DFT results

Formula & Symmetry & Case & Functional & Remark & Result \\
\hline
Ti3NiPd3 & C2/m & - & r²SCAN & - & density of states at the Fermi level 0.78 per eV per atom \\
BaGeO₃/BiScO₃, pseudomorphic on BiScO₃(001) & - & - & a dielectric-dependent hybrid + SOC & this method failed a lab check: barrier for electrons & conduction-band edge of the second layer above that of the first layer 2.346 eV \\
BaAg2GeSe2S2 & C2 & - & r2SCAN+rVV10 & - & conduction-band density-of-states effective mass 0.55 mₑ; 300 K effective density of conduction-band states NC 1e+19 cm^-3; ΔE to next CB 1.51 eV; hole eff. mass 0.43 mₑ; hole DOS effective mass 0.44 mₑ; VB effective density of states at room temperature 7.2e+18 cm^-3 \\
SiPZrOx glass (Si:P:Zr = 71:15:14) & - & - & r2SCAN+rVV10 & a learned potential made the glass; this method failed its lab check; its conductivities tend to be low & AF thermal conductivity at room temperature 0.800 W/(m K); thermal diffusivity coefficient at room temperature 0.452 mm²/s \\
cubic K₂CoF₆ & Fm3̄m & - & r2SCAN+U & - & opposite-spin valence band edge below the VBM 0.43 eV; CBM offset between the two spin channels 0.38 eV \\
CsGeF5 & Imma & - & r²SCAN & - & EFG Vzz (Cs) 2.58 ×10²¹ V/m²; quadrupole asymmetry parameter for cesium 0.30; magnitude of the Cs quadrupole coupling constant 0.214 MHz; maximum cesium nuclear quadrupole resonance (NQR) frequency 0.045 MHz; EFG Vzz (Ge) 16.6 ×10²¹ V/m²; quadrupole asymmetry parameter for germanium 0.02 \\
P-3m1 SiTe2(01-11) on Pbam Ti9Se2(010) & - & - & r2SCAN+rVV10 & - & W_sep 1.49 J/m2; shortest distance across the interface 2.65 Å; contact potential difference Φ(film) − Φ(substrate) 0.06 eV \\
orthorhombic Zn₂SnSiN₄ & Pmn2₁ & - & Boltzmann equation in r2SCAN & - & proportion of κL due to wave-like phonon tunnelling at room temperature (Boltzmann equation, r2SCAN) 0.40 %; ratio of maximum to minimum directional lattice thermal conductivity at room temperature from the Boltzmann transport equation with the r2SCAN functional 1.28; 300 K lattice thermal conductivity (LTC) in the lowest-κ direction from r2SCAN Boltzmann transport calculations 32.26 W/(m K); ⟨Γ/ω⟩ (phonon BTE, r2SCAN, 300 K) 0.70 %; avg. lattice thermal conductivity (LTC) at room temperature with the r2SCAN meta-GGA 37.91 W/(m K) \\
amorphous ZrO2 & - & Nb on Zr's site, mean over sites & r²SCAN & the same calculation in HSE06 failed its lab check; a learned potential made the glass & E(+/0) - E_VBM 3.06 eV; E(0/−) - E_VBM 3.64 eV \\
monoclinic Hf₄TaNbC₆ & C2/m & - & HISS & - & volume per atom 11.9 Å³ per atom \\
tetragonal BaFeSn₃ & I4mm & - & r²SCAN & - & Fermi-level DOS projected onto Ba 5d orbitals (per eV per Ba atom) 0.16; Fermi-level DOS projected onto Fe 3d orbitals (per eV per Fe atom) 0.68; Fermi-level DOS projected onto Sn 5s orbitals (per eV per Sn atom) 0.037; Fermi-level DOS projected onto Sn 5p orbitals (per eV per Sn atom) 0.19 \\
Zr₂InN₀.₇₅C₀.₂₅ & P6₃/mmc & statistically disordered mixed crystal & r²SCAN & - & average zirconium–nitrogen nearest-neighbour (NN) separation 2.28 Å; average zirconium–carbon nearest-neighbour (NN) separation 2.29 Å \\
hexagonal KMgP₃O₉ & P6̄c2 & - & r²SCAN & signs depend on the cell's orientation & piezoelectric tensor component e22 0.06 C/m2 \\
trigonal Rb₃NaW₂O₈ & P3̄m1 & - & r2SCAN shifted to the HSE06 gap & - & direct absorption onset at α = 1 μm⁻¹ 6.70 eV; theoretical offset of the absorption onset above the band gap 0.21 eV; direct absorption onset at α = 10 μm⁻¹ 6.78 eV; α_dir(589 nm) 0.00 per μm; ideal solar conversion efficiency of a 0.5 micron thick PV cell without phonon-assisted absorption 0.0 % \\
trigonal CsLiUBr₆ & P3̄1c & - & r2SCAN+U shifted to the HSE06 gap & - & refractive index at 589 nm (E ⊥ c) 1.74; index of refraction along c at a wavelength of 589 nm 1.72 \\
trigonal Hg₆S₃Se₂Te & P3m1 & - & Stillinger-Weber (force field) & without LO-TO splitting & top zone-centre optical mode 338 cm-1 \\
tantalum aluminum zirconium oxide glass (Al/(Ta+Al+Zr) = 0.06, Zr/(Ta+Al+Zr) = 0.05) & - & - & r2SCAN+rVV10 & a learned potential made the glass & average Z*(Al) 3.46 e; average Z*(O) -2.45 e; average Z*(Ta) 6.11 e; average Z*(Zr) 5.68 e \\
tetragonal Ca₇Mg & I4/mmm & - & r²SCAN & - & visible light transmittance of a 10 nm film 64 %; width of the hyperbolic region 0.00 eV; mean imaginary part of the interband dielectric function from 800 to 2500 nm 19 \\
monoclinic Ca₃Cu₄Si₂ & C2/m & - & r²SCAN & - & n(Cu 3d) per atom summed over filled states 9.8; copper 3d band centre (filled states only, Fermi level at zero) -3.25 eV; n(Si 3p) per atom summed over filled states 3.9; silicon 3p band centre (filled states only, Fermi level at zero) -2.65 eV \\
orthorhombic SmRu₂CP & Cmcm & - & r²SCAN & - & elastic constant C11 275 GPa; elastic constant C12 143 GPa; elastic constant C13 133 GPa; elastic constant C22 388 GPa; elastic constant C23 126 GPa; elastic constant C33 342 GPa \\
triclinic CsAg₂MnCl₆ & P1̄ & - & r2SCAN+U+rVV10 & - & E_f -1.22 eV atom⁻¹ \\
triclinic C₁₄H₁₅FN₄O₄ & P1̄ & - & r2SCAN+rVV10 & - & E_f -0.32 eV atom⁻¹ \\
orthorhombic Y₃GaSi & Cmmm & - & r²SCAN & - & reflectivity at 450 nm 38 %; reflectivity at 550 nm 52 %; reflectivity at 633 nm 56 %; reflectivity at 650 nm 56 % \\
Sc2NiRh & P4/mmm & - & r²SCAN & - & width of the hyperbolic region 0.00 eV; mean imaginary part of the interband dielectric function from 800 to 2500 nm 24 \\